Calculated properties

| crystal | space group | functional | result |
|---|---|---|---|
| Sc2CaSiN4 | Cmcm, #63 | r2SCAN | absolute value of eQV_zz/h at the scandium nucleus 14.9 MHz; highest NQR transition frequency for Sc 3.17 MHz; electric field gradient (EFG) Vzz at silicon nuclei -3.77 ×10²¹ V/m²; EFG asymmetry parameter η at the Si site 0.07 |
| ordered CaMg1.5Zn0.5 | R-3m, #166 | r2SCAN | absolute value of eQV_zz/h at the magnesium nucleus 1.22 MHz; highest NQR transition frequency for Mg 0.355 MHz; electric field gradient (EFG) Vzz at zinc nuclei 0.24 ×10²¹ V/m²; EFG asymmetry parameter η at the Zn site 0.00; absolute value of eQV_zz/h at the zinc nucleus 0.705 MHz; highest NQR transition frequency for Zn 0.211 MHz |